r²SCAN+D3(BJ) run on orthorhombic SrO₂ (strontium peroxide) in Cmcm, +1% biaxial strain in the (001) plane finished: lowest optical phonon at the zone centre (negative if imaginary) = 88.28 cm⁻¹, mean electronic relative permittivity = 2.658, long-wavelength refractive index (mean over directions) = 1.630
HISS run on V₂Nb₄C₃, (101̄0) slab, about 9 Å thick ({11-20} on the underlying hexagonal axes), with W for the outermost Nb (remark: doubtful) finished: work function = 3.7 eV
r2SCAN meta-GGA run on GeO2 in C2/m finished: shear modulus = 49 GPa, Young's modulus = 130 GPa [expt.: GeO2 (amorphous, glass): Young's modulus = 43.3 GPa; GeO2 (tetragonal, P42/mnm): shear modulus = 150 GPa]
HSE06+BSE run on cubic Cs₃PS₄ in I4̄3m finished: binding energy of the lowest direct exciton = 1.306 eV